Computed values

When K<sub>4</sub>V<sub>2</sub>O<sub>7</sub> (potassium pyrovanadate) in C2/m is calculated with DFT (r2SCAN), the number of 3p electrons per potassium atom in filled states is 6.0, the centroid of the occupied K 3p PDOS (E<sub>VBM</sub> = 0) is -11.51 eV, the number of 3d electrons per vanadium atom in filled states is 3.0, the centroid of the occupied V 3d PDOS (E<sub>VBM</sub> = 0) is -2.65 eV, the number of 2p electrons per oxygen atom in filled states is 4.9 and the centroid of the occupied O 2p PDOS (E<sub>VBM</sub> = 0) is -1.60 eV.